Calculated properties

compound  space group  functional  cell volume V [Å³]  number of formula units Z  volume per atom [Å³]
Au2 Ti3 Zr3  No. 25  DFT-r2SCAN  150.5  1  18.81